compound	symmetry	theory	result
KTa$_5$O$_{13}$	No. 57	DFT (r2SCAN)	mean Bader charge on potassium atoms 0.90 e; mean Bader charge on tantalum atoms 3.05 e; mean Bader charge on oxygen atoms -1.24 e
Cu$_5$ZnSi	No. 63	DFT (r2SCAN)	mean Bader charge on copper atoms -0.06 e; mean Bader charge on zinc atoms 0.25 e; mean Bader charge on silicon atoms 0.08 e
Ca$_2$CoZnN	No. 123	DFT (r2SCAN)	mean Bader charge on calcium atoms 1.34 e; mean Bader charge on cobalt atoms -0.03 e; mean Bader charge on zinc atoms -1.08 e; mean Bader charge on nitrogen atoms -1.56 e
NaSrCeF$_6$	No. 143	r2SCAN+U	mean Bader charge on sodium atoms 0.91 e; mean Bader charge on strontium atoms 1.72 e; mean Bader charge on cerium atoms 2.35 e; mean Bader charge on fluorine atoms -0.83 e
Ti$_3$FeCo$_2$	No. 123	DFT (r2SCAN)	mean Bader charge on titanium atoms 1.30 e; mean Bader charge on iron atoms -1.30 e; mean Bader charge on cobalt atoms -1.30 e
K$_2$Ni(NO$_3$)$_4$	No. 9	r2SCAN+U	mean Bader charge on potassium atoms 0.91 e; mean Bader charge on nickel atoms 1.40 e; mean Bader charge on nitrogen atoms 0.90 e; mean Bader charge on oxygen atoms -0.57 e
RbDyO2	R-3m	DFT (r2SCAN)	mean Bader charge on rubidium atoms 0.81 e; mean Bader charge on dysprosium atoms 2.12 e; mean Bader charge on oxygen atoms -1.46 e
ZrCuAg$_2$	No. 25	DFT (r2SCAN)	mean Bader charge on zirconium atoms 1.24 e; mean Bader charge on copper atoms -0.55 e; mean Bader charge on silver atoms -0.35 e